DFT results

DFT (r2SCAN) predicts that GdAG garnet has a formation energy of -3.5 eV/atom.